* CuCo2Ni2 [C2/m]: PBEsol+DMFT Sommerfeld coefficient γ 68.30 mJ/(mol K²)
* YCo2In(001) [Pmma], 14.1 Å thin film: PBEsol+DMFT Sommerfeld coefficient γ 34.928 mJ/(mol K²)
* PdNi2InSb [P3m1]: PBEsol+DMFT Sommerfeld coefficient γ 8.025 mJ/(mol K²)
* AuNiP [P4/nmm]: PBEsol+DMFT Sommerfeld coefficient γ 4.893 mJ/(mol K²)